Computed values

BaCaAs2 in P-62m by r2SCAN + SOC (remark: The undoped crystal's own electrons and holes change the coefficient by 10 μV/K or more up to 10¹⁹ per cm³ at 300 K, up to 10²⁰ at 600 K and up to 10²⁰ at 900 K, and the second set's often at heavier doping and lower temperature too. Those values, of which some even have their sign reversed, hang on the gap, and on giving electrons and holes the same relaxation time. r2SCAN usually makes a gap too narrow. HSE06 gives these bands a gap of 0.46 eV) => thermopower S (undoped, a direction, 300 K) 317 μV K⁻¹, thermopower S (undoped, a direction, 600 K) 285 μV K⁻¹, thermopower S (undoped, a direction, 900 K) 272 μV K⁻¹, intrinsic c-axis thermopower at 300 K -370 μV K⁻¹, intrinsic c-axis thermopower at 600 K -280 μV K⁻¹, intrinsic c-axis thermopower at 900 K -237 μV K⁻¹
Ca₂IrZn in R3m, rhombohedral by r2SCAN+rVV10 => orbital-resolved DOS at E_F for Ca 3d (eV⁻¹ per Ca atom) 0.43, orbital-resolved DOS at E_F for Ir 5d (eV⁻¹ per Ir atom) 0.52, orbital-resolved DOS at E_F for Zn 3d (eV⁻¹ per Zn atom) 0.023